Calculated properties

| Crystal | Symmetry | Theory | Result |
|---|---|---|---|
| dipalladium silicide (Pd$_2$Si) | No. 194 | PBEsol | cell volume 83.45 Å³; number of atoms in the cell 6 |
| VMnP | No. 129 | PBE | cell volume (Z = 2) 72.66 Å³ |
| TiMoAl$_2$ | No. 38 | SevenNet-l3i5 (machine-learned potential) | cell volume (24 atoms) 376.7 Å³ |
| KTlInBr3 | Imm2 | vdW-DF3-opt1 | cell volume 417.4 Å³; number of formula units Z 2 |
| Sn$_3$Zn$_3$As$_4$ | No. 111 | PET-OMat-S (machine-learned potential) | cell volume 263.9 Å³; number of formula units Z 1 |
| Mn$_7$Al$_2$ | No. 164 | PET-OMat-S (machine-learned potential) | cell volume 104.7 Å³; number of atoms in the cell 9; volume per atom 11.64 Å³ |
| Na2CdOTe | P4/mmm | vdW-DF2 | cell volume (5 atoms) 106.5 Å³ |
| BaSrPb2O6 | Imm2 | HSE06 | cell volume 302.0 Å³; number of formula units Z 2 |